DFT results

[DFT-r2SCAN] Ca4 Pd1 in I41/amd: number of electrons outside the atoms per formula unit = 0.63
[r2SCAN+DMFT at 600 K with a fixed double counting] Al3 Fe1 Ni2 in P-3m1, double counting: fixed, kelvin: 600: share of the density of states projected onto magnetic ions at the poorer gap edge in dynamical mean-field theory (0 if there is no gap or a wide band sets it) = 0.00 %
[r2SCAN with spin–orbit coupling] Mg1 Tl1 Y1 in P-62m, CB electrons (remark: The undoped crystal's own electrons and holes change the coefficient by 10 μV/K or more up to 10²⁰ per cm³ at 300 K, up to 10²¹ at 600 K and up to 10²¹ at 900 K, and the second set's often at heavier doping and lower temperature too. Those values hang on the overlap, and on giving electrons and holes the same relaxation time. r2SCAN can close a real gap. HSE06 gives these bands no gap): thermopower S with 1e+18 carriers/cm³ at 600 K = -35 μV/K, thermopower S with 1e+19 carriers/cm³ at 600 K = -36 μV/K, thermopower S with 1e+20 carriers/cm³ at 600 K = -44 μV/K, thermopower S with 1e+21 carriers/cm³ at 600 K = -64 μV/K
[DFT-r2SCAN] TiOF in P42/m: theoretical density = 4.02 g/cm^3, energy above the convex hull of competing phases = 23 meV/atom, cohesive energy (E_coh) = 6.14 eV/atom [observed: TiOF (rutile, P42/mnm): density 4.22 g/cm³ (X-ray density, X-ray cell)]